First-principles data

HSE06 + SOC gives hole transport in rhombohedral Ba4Nb2TeO12 in #160 (remark: The holes are so heavy that they may hop rather than move in bands, which the calculation assumes) a Seebeck coefficient at 600 K and a carrier concentration of 1e+18 cm⁻³ of 823 μV/K, a Seebeck coefficient at 600 K and a carrier concentration of 1e+19 cm⁻³ of 625 μV/K, a Seebeck coefficient at 600 K and a carrier concentration of 1e+20 cm⁻³ of 426 μV/K and a Seebeck coefficient at 600 K and a carrier concentration of 1e+21 cm⁻³ of 226 μV/K.